{"formula": "Ca6CoN5", "sg": "P63/mcm", "case": "at 300 K", "xc": "r2SCAN", "lattice thermal conductivity (a) [W/(m K)]": 4.6, "lattice thermal conductivity (b) [W/(m K)]": 4.6, "lattice thermal conductivity (c) [W/(m K)]": 5.5}
{"formula": "ZnMnAlS4", "sg": "Imma", "case": "at 600 K", "xc": "r2SCAN", "remark": "metallic, and in good metals electrons carry most of the heat; the lattice part leaves out scattering by electrons, so may be too high", "lattice thermal conductivity [W/(m K)]": 3.8, "isotopically pure lattice thermal conductivity [W/(m K)]": 3.8, "lattice thermal conductivity in 100 nm grains [W/(m K)]": 2.7, "lattice thermal diffusivity [mm²/s]": 1.7, "isochoric heat capacity [MJ/(m³ K)]": 2.21, "heat capacity weighted anharmonic linewidth percent of frequency": 4.3}
{"formula": "AgGeO(AsO4)", "sg": "C2/c", "case": "at 600 K", "xc": "r2SCAN", "lattice thermal conductivity [W/(m K)]": 2.0, "isotopically pure lattice thermal conductivity [W/(m K)]": 2.0, "lattice thermal conductivity in 100 nm grains [W/(m K)]": 1.8, "lattice thermal diffusivity [mm²/s]": 0.61, "isochoric heat capacity [MJ/(m³ K)]": 3.28, "heat capacity weighted anharmonic linewidth percent of frequency": 5.6}
{"formula": "BaSrMnSe3", "sg": "Pnma", "case": "at 300 K", "xc": "r2SCAN+rVV10", "lattice thermal conductivity [W/(m K)]": 1.5, "isotopically pure lattice thermal conductivity [W/(m K)]": 1.5, "lattice thermal conductivity in 100 nm grains [W/(m K)]": 1.2, "lattice thermal diffusivity [mm²/s]": 1.0, "isochoric heat capacity [MJ/(m³ K)]": 1.41, "heat capacity weighted anharmonic linewidth percent of frequency": 1.6}
{"formula": "Rb2PtSe2", "sg": "Immm", "case": "at 300 K", "xc": "r2SCAN+rVV10", "lattice thermal conductivity (a) [W/(m K)]": 5.1, "lattice thermal conductivity (b) [W/(m K)]": 1.5, "lattice thermal conductivity (c) [W/(m K)]": 1.6}
{"formula": "Cu4NiSi2S7", "sg": "P1", "case": "at 300 K", "xc": "r2SCAN", "lattice thermal conductivity [W/(m K)]": 5.2, "isotopically pure lattice thermal conductivity [W/(m K)]": 5.2, "lattice thermal conductivity in 100 nm grains [W/(m K)]": 2.2, "lattice thermal diffusivity [mm²/s]": 2.5, "isochoric heat capacity [MJ/(m³ K)]": 2.08, "heat capacity weighted anharmonic linewidth percent of frequency": 2.6}
{"formula": "Sr3YRhO6", "sg": "R-3c", "case": "at 600 K", "xc": "r2SCAN", "lattice thermal conductivity [W/(m K)]": 3.1, "isotopically pure lattice thermal conductivity [W/(m K)]": 3.1, "lattice thermal conductivity in 100 nm grains [W/(m K)]": 2.7, "lattice thermal diffusivity [mm²/s]": 1.1, "isochoric heat capacity [MJ/(m³ K)]": 2.77, "heat capacity weighted anharmonic linewidth percent of frequency": 3.7}
{"formula": "Ag3TaSe2S2", "sg": "Cmm2", "case": "at 300 K", "xc": "r2SCAN+rVV10", "lattice thermal conductivity (a) [W/(m K)]": 1.3, "lattice thermal conductivity (b) [W/(m K)]": 1.5, "lattice thermal conductivity (c) [W/(m K)]": 1.4}